{"compound": "intermetallic Zr4Au2ZnHg", "space_group": "No. 65", "method": "SOGGA", "remark": "doubtful: it includes the strain energy of another functional's geometry", "energy of mixing from Zr2AuZn and Zr2AuHg in the I4/mmm structure [meV/atom]": 6.795}